First-principles data

LaNiOs (Imma) was studied in DFT (r2SCAN), where its number of electrons in occupied 5d states per Os atom equals 7.0 and its occupied Os 5d band center relative to the Fermi level equals -2.61 eV.
Within r2SCAN + spin-orbit coupling, BeZnSi2P4 (I-4) is found to have an undoped thermopower S at 900 K with relaxation time inversely proportional to the DOS of -335 μV K⁻¹.